First-principles data

r²SCAN run on Ca2Ni3Sn [R-3m] finished: shear modulus = 36.8 GPa, Young's modulus = 96.9 GPa, Poisson ratio = 0.32, density = 5.90 g/cm³, hydrostatic bulk modulus = 87.6 GPa, universal anisotropy index = 0.60
r²SCAN run on Heusler ErPd₂In finished: shear modulus = 38.6 GPa, Young's modulus = 105 GPa, Poisson ratio = 0.35, density = 10.9 g/cm³, hydrostatic bulk modulus = 120 GPa, universal anisotropy index = 0.45
r2SCAN+rVV10 run on Ca2LaCuSe4 [Cmcm] finished: shear modulus = 32.5 GPa, Young's modulus = 82.7 GPa, Poisson ratio = 0.27, density = 5.06 g/cm³, hydrostatic bulk modulus = 60.5 GPa, universal anisotropy index = 0.39
r2SCAN+U run on Na₂CrF₄ [No. 14] finished: shear modulus = 23.6 GPa, Young's modulus = 61.3 GPa, Poisson ratio = 0.30, density = 3.26 g/cm³, hydrostatic bulk modulus = 49.4 GPa, universal anisotropy index = 0.65
r2SCAN+U run on Li₅Fe₃Sb₂O₁₀ [No. 1] finished: shear modulus = 45 GPa, Young's modulus = 115 GPa
r²SCAN run on Ru₄Si₃ [No. 62] finished: shear modulus = 115 GPa, Young's modulus = 300 GPa, Poisson ratio = 0.30, density = 9.13 g/cm³, hydrostatic bulk modulus = 245 GPa, universal anisotropy index = 0.48
r²SCAN run on Li5NCl2 [R-3m] finished: shear modulus = 29.8 GPa, Young's modulus = 71.6 GPa, Poisson ratio = 0.20, density = 1.83 g/cm³, hydrostatic bulk modulus = 40.0 GPa, universal anisotropy index = 0.10
r²SCAN run on CaTh₃N₄ [No. 221] finished: shear modulus = 87 GPa, Young's modulus = 224 GPa
r²SCAN run on Sr₂(SeO₄)F₂ [No. 15] finished: shear modulus = 21.7 GPa, Young's modulus = 58.9 GPa, Poisson ratio = 0.36, density = 4.53 g/cm³, hydrostatic bulk modulus = 68.8 GPa, universal anisotropy index = 4.3
r²SCAN run on La₄Zn₃Ga [No. 166] finished: shear modulus = 26.1 GPa, Young's modulus = 66.6 GPa, Poisson ratio = 0.28, density = 6.42 g/cm³, hydrostatic bulk modulus = 49.9 GPa, universal anisotropy index = 0.72
r²SCAN run on TiMnRuAl [F-43m] finished: shear modulus = 61.7 GPa, Young's modulus = 161 GPa, Poisson ratio = 0.30, density = 6.86 g/cm³, hydrostatic bulk modulus = 135 GPa, universal anisotropy index = 3.8
r²SCAN run on Ti₂Nb₃Si₄ [No. 14] finished: shear modulus = 106 GPa, Young's modulus = 264 GPa, Poisson ratio = 0.25, density = 5.71 g/cm³, hydrostatic bulk modulus = 174 GPa, universal anisotropy index = 0.08